First-principles data

VB3 in R-3m, rhombohedral, lattice parameters set to WB3 values by r2SCAN+rVV10 → density of states within about 0.2 eV of the Fermi level 0.436 states/eV per atom
SrMg5 in P6/mmm, hexagonal by BLYP → density of states within about 0.2 eV of the Fermi level 0.561 states/eV per atom
CoB in I4_1/amd, tetragonal by DFT (LDA) → density of states within about 0.2 eV of the Fermi level 0.724 states/eV per atom
NbN in Pm-3m, cubic, lattice parameters set to NbO values by DFT-PBEsol → density of states within about 0.2 eV of the Fermi level 0.797 states/eV per atom
NbZn2 in I4/mmm, tetragonal by DFT-r2SCAN → density of states within about 0.2 eV of the Fermi level 0.289 states/eV per atom, mean Fermi velocity 7.104 10⁵ m/s
Hf2NbC3 in P-3m1, trigonal, [0001] axis strained uniaxially by +1.6% by r2SCAN+SOC → density of states within about 0.2 eV of the Fermi level 0.250 states/eV per atom, energy relative to the unstrained cell 4.618 meV/atom, uniaxial stress, positive in tension 7.534 GPa
Ir3Au in I4/mmm, tetragonal by DFT (LDA) → density of states within about 0.2 eV of the Fermi level 1.109 states/eV per atom
ordered ZnGa0.5In0.5 in Pmma, orthorhombic, lattice parameters set to Zn2GaAl values by DFT-HSE06 → density of states within about 0.2 eV of the Fermi level 0.264 states/eV per atom
Ru4Pt in Immm, on the lattice of Ru4Ni by MS-B86bl → density of states within about 0.2 eV of the Fermi level 0.776 states/eV per atom
Li2BaBiP in I4mm by optB86b-vdW → density of states within about 0.2 eV of the Fermi level 0.149 states/eV per atom
ordered AuMg0.5Zn0.5 in P4/mmm, tetragonal by DFT-HSE06 → density of states within about 0.2 eV of the Fermi level 0.209 states/eV per atom, shear modulus (Hill average) 33.88 GPa, Young's modulus (Hill average) 91.57 GPa, elastic constant C11 122.4 GPa, elastic constant C12 92.49 GPa, elastic constant C13 93.34 GPa
ordered Ta0.5Nb0.5Mo3 in Amm2, orthorhombic by DFT-r2SCAN → density of states within about 0.2 eV of the Fermi level 0.482 states/eV per atom
Y2SiS in I41/amd by optB88-vdW → density of states within about 0.2 eV of the Fermi level 0.204 states/eV per atom
V2C in P-31m by WC → density of states within about 0.2 eV of the Fermi level 0.542 states/eV per atom
CaNiGa2 in Cmcm, orthorhombic, lattice parameters set to CaZnGa2 values by DFT-HSE06 → density of states within about 0.2 eV of the Fermi level 0.381 states/eV per atom
Ni2Ag2Sn3 in Amm2 by DFT-PBEsol → density of states within about 0.2 eV of the Fermi level 0.524 states/eV per atom
Ir2GaAl in P4/mmm by r2SCAN+rVV10 → density of states within about 0.2 eV of the Fermi level 0.354 states/eV per atom, mean Fermi velocity 3.389 10⁵ m/s
Pd4Ag2ZnGa in P4/mmm, tetragonal by DFT-HSE06 → density of states within about 0.2 eV of the Fermi level 0.231 states/eV per atom, shear modulus (Hill average) 53.03 GPa, Young's modulus (Hill average) 140.2 GPa, elastic constant C11 189.1 GPa, elastic constant C12 100.5 GPa, elastic constant C13 109.7 GPa
La2Au6Al in P-3m1, +1.6% uniaxial strain along [0001], other dimensions held by DFT (LDA) → density of states within about 0.2 eV of the Fermi level 0.448 states/eV per atom
BaPtIrGe2 in I-4m2, tetragonal by optB88-vdW → density of states within about 0.2 eV of the Fermi level 0.440 states/eV per atom
Mn2Fe5Al in I4/mmm, tetragonal, (100) slab, 3.9 Å thick by DFT-HSE06 → density of states within about 0.2 eV of the Fermi level 0.272 states/eV per atom, spin polarisation near the Fermi level 6.06 %, largest spin moment on one atom 3.590 μB
AlLaAg2 in R-3m, rhombohedral by SCAN+rVV10 → density of states within about 0.2 eV of the Fermi level 0.650 states/eV per atom, mean Fermi velocity 4.843 10⁵ m/s
Hf6CoSe2 in P-62m, hexagonal, [1-100] axis strained uniaxially by +1.6% by DFT-r2SCAN → density of states within about 0.2 eV of the Fermi level 0.484 states/eV per atom, energy relative to the unstrained cell 2.298 meV/atom, uniaxial stress, positive in tension 2.566 GPa
ordered Hf0.5Ti0.5Se2 in P2/m, monoclinic, (100) biaxial strain, ε = -1% by DFT (LDA) → density of states within about 0.2 eV of the Fermi level 0.265 states/eV per atom, energy relative to the unstrained cell 2.119 meV/atom, mean in-plane stress, positive in tension -1.458 GPa